Simulation summary

TeF4 (space group P212121) / r2SCAN+rVV10 / elastic constant (C44) 16.9 GPa / elastic constant (C55) 10.6 GPa / elastic constant (C66) 18.2 GPa
β-potassium silyl (space group Pnma) / r²SCAN / elastic constant (C11) 27.7 GPa / elastic constant (C12) 9.3 GPa / elastic constant (C13) 6.1 GPa / elastic constant (C22) 21.7 GPa / elastic constant (C23) 6.5 GPa / elastic constant (C33) 29.0 GPa
GaLaSrS₄ (space group P2₁/m) / r2SCAN+rVV10 (remark: elastically unstable) / elastic constant (C11) 96.2 GPa / elastic constant (C12) 25.9 GPa / elastic constant (C13) 33.5 GPa / elastic constant (C22) 75.0 GPa / elastic constant (C23) 20.1 GPa / elastic constant (C33) 100 GPa
Cu5Si2S7 (space group Cc) / r²SCAN / elastic constant (C11) 137 GPa / elastic constant (C12) 59.6 GPa / elastic constant (C13) 74.9 GPa / elastic constant (C22) 133 GPa / elastic constant (C23) 59.9 GPa / elastic constant (C33) 131 GPa
BiGaCa₂As (space group P2₁/m) / r2SCAN+rVV10 / elastic constant (C46) 8.7 GPa
WP₂O₇ (space group P2₁) / r2SCAN+U / elastic constant (C44) 77.8 GPa / elastic constant (C55) 25.6 GPa / elastic constant (C66) 70.1 GPa / elastic constant (C15) -14.9 GPa / elastic constant (C25) -33.6 GPa / elastic constant (C35) -18.3 GPa
Mn₂Hf₃Si₄ (space group C2/m) / r²SCAN / elastic constant (C46) 6.8 GPa
PbZn₅Nd₂ (space group Cmcm) / r²SCAN / elastic constant (C11) 145 GPa / elastic constant (C12) 34.5 GPa / elastic constant (C13) 49.0 GPa / elastic constant (C22) 146 GPa / elastic constant (C23) 31.0 GPa / elastic constant (C33) 149 GPa
karrooite (magnesium dititanate) / r²SCAN / elastic constant (C11) 331 GPa / elastic constant (C12) 158 GPa / elastic constant (C13) 112 GPa / elastic constant (C22) 295 GPa / elastic constant (C23) 93.7 GPa / elastic constant (C33) 269 GPa
Zn₂AgZr₂ (space group P4/mbm) / r²SCAN / elastic constant (C11) 170 GPa / elastic constant (C12) 80.0 GPa / elastic constant (C13) 101 GPa / elastic constant (C33) 138 GPa / elastic constant (C44) 87.4 GPa / elastic constant (C66) 59.8 GPa
NbCrSe₄S (space group P2₁/m) / r2SCAN+rVV10 / elastic constant (C11) 60.1 GPa / elastic constant (C12) 29.8 GPa / elastic constant (C13) 17.1 GPa / elastic constant (C22) 113 GPa / elastic constant (C23) 23.3 GPa / elastic constant (C33) 110 GPa
BaCu₂P₂O₈ (space group P1̄) / r²SCAN / elastic constant (C24) -13.6 GPa / elastic constant (C25) -1.2 GPa / elastic constant (C26) -8.0 GPa / elastic constant (C34) 9.4 GPa / elastic constant (C35) 0.8 GPa / elastic constant (C36) -3.3 GPa
C₂H₇CeO₈S (space group P1̄) / r2SCAN+rVV10 / elastic constant (C45) 0.8 GPa / elastic constant (C46) 4.4 GPa / elastic constant (C56) -0.9 GPa
Zn₂S₂O₇ (space group P1̄) / r²SCAN / elastic constant (C45) -8.5 GPa / elastic constant (C46) -3.0 GPa / elastic constant (C56) -1.9 GPa
Sc2Rh5Ge (space group Pbam) / r²SCAN / elastic constant (C11) 316 GPa / elastic constant (C12) 111 GPa / elastic constant (C13) 146 GPa / elastic constant (C22) 299 GPa / elastic constant (C23) 168 GPa / elastic constant (C33) 283 GPa
AlV₃B₄ (space group Pmmm) / r²SCAN / elastic constant (C44) 188 GPa / elastic constant (C55) 182 GPa / elastic constant (C66) 234 GPa